First-principles data

| compound | symmetry | method | result |
|---|---|---|---|
| Ga2Si2O7 | #14 | r²SCAN | position of the hole polaron level relative to the valence band edge 2.64 eV; energy gain upon hole self-trapping 1.099 eV |
| monazite-type LaAsO4 | P21/c | r²SCAN | position of the hole polaron level relative to the valence band edge 2.52 eV; energy gain upon hole self-trapping 0.90 eV; STH level depth on oxygen 2.52 eV |